First-principles data

r2SCAN+rVV10 predicts that C3HClS3 (P21/c) has an energy above the convex hull of 301 meV atom⁻¹, a crystal binding energy relative to isolated atoms of 4.36 eV/atom and a mass density of 1.99 g/cc.
r2SCAN + spin-orbit coupling gives p-type carriers in triclinic AsTeS$_{2}$ (P1, #1) (remark: The undoped crystal's own electrons and holes change the coefficient by 10 μV/K or more up to 10¹⁸ per cm³ at 900 K, and the second set's often at heavier doping and lower temperature too. Those values hang on the gap, and on giving electrons and holes the same relaxation time. r2SCAN usually makes a gap too narrow. HSE06 gives these bands a gap of 1.45 eV) a Seebeck coefficient α for a doping density of 1e+18/cm³ at 900 K of 459 uV/K, a Seebeck coefficient α for a doping density of 1e+19/cm³ at 900 K of 504 uV/K, a Seebeck coefficient α for a doping density of 1e+20/cm³ at 900 K of 309 uV/K and a Seebeck coefficient α for a doping density of 1e+21/cm³ at 900 K of 115 uV/K.